Q: What does r²SCAN+rVV10 give for Li2HfBr6 (P-31m)?
A: The calculated layer band gap is 3.76 eV, the calculated layer least direct gap is 3.88 eV and the calculated layer band gap with spin-orbit coupling is 3.53 eV.

Task: estimate the rev-vdW-DF2 result for FeRhCoSi (iron rhodium cobalt silicide) (F$\bar{4}$3m, #216) (-2% strain applied along the [001] axis).
Answer: net moment 1.16 μB per atom

Task: estimate the r²SCAN result for Nb5Mo4Co (P4/mmm).
Answer: interband ε2 (0.5 eV) 139, interband ε2 (0.75 eV) 55, interband ε2 (1 eV) 50, interband ε2 (1.25 eV) 39, interband ε2 (1.5 eV) 31 and interband ε2 (2 eV) 24

Task: estimate the r²SCAN result for La$_{2}$Ir$_{4}$GaP$_{3}$ (lanthanum iridium gallium phosphide) (P$\bar{4}$m2, #115).
Answer: absorption of a small sphere in water (400 to 700 nm) 13 μm²/μm³ and absorption of a small sphere in water (700 to 1350 nm) 6.3 μm²/μm³

Task: estimate the HSE06+SOC result for hole-type charge carriers in β-cristobalite O$_{2}$Si (Fd$\bar{3}$m, #227).
Answer: Seebeck coefficient at 900 K (doping 1e+18 per cm³) 843 μV/K, Seebeck coefficient at 900 K (doping 1e+19 per cm³) 645 μV/K, Seebeck coefficient at 900 K (doping 1e+20 per cm³) 447 μV/K and Seebeck coefficient at 900 K (doping 1e+21 per cm³) 248 μV/K

Task: estimate the r²SCAN result for WRu2Si (P4/mmm).
Answer: calculated band gap 0.00 eV

Task: estimate the r²SCAN+rVV10 with HSE06 band edges result for a PtSi(100) (Pnma) contact on TlInTe$_{2}$(110) (I4/mcm) (remark: this method failed a lab check: a barrier's change between two metals on one substrate).
Answer: electron barrier 0.55 eV and hole barrier 0.37 eV

Q: What does PBEsol+SOC give for CaPdPb (P-62m)?
A: The plasma energy is 3.1 eV, the root mean square Fermi speed is 0.46 ×10⁶ m/s, the states of both spins at Fermi level is 0.39 per eV per atom, the electron phonon coupling lambda is 0.32, the transport electron phonon coupling is 0.35 and the phonon energy below which half of the transport coupling lies is 8.4 meV.